Hf₃CN (space group R3m)
functional: DFT (PBEsol)
magnetic moment: 0.00 μB/formula unit

Zr₂SeS₂ (space group C2/m)
functional: r2SCAN+rVV10
net moment per formula unit: 0.00 μB

MoLa₄SbSe₂ (space group P2/m)
functional: HISS
remark: another spin order may be lower
total spin moment: 1.08 μB per formula unit

Co2B (space group I4/mcm)
functional: DFT (PBEsol)
net moment: 1.78 μB/formula unit

NbZrO₄F (space group Cc)
functional: r2SCAN meta-GGA
net magnetic moment: 0.00 μB per formula unit

thulium iron garnet (Fe₅Tm₃O₁₂)
functional: r2SCAN+U+rVV10
remark: 4f moments left out
net magnetic moment: 5.0 μB/formula unit

Sc₂Ba₃O₆ (space group I4/mmm)
functional: HSE06 hybrid DFT
total spin moment per formula unit: 0.00 μB

Hg₂Ti₃C₂ (space group R3̄m)
functional: r2SCAN meta-GGA
magnetic moment: 0.00 μB/formula unit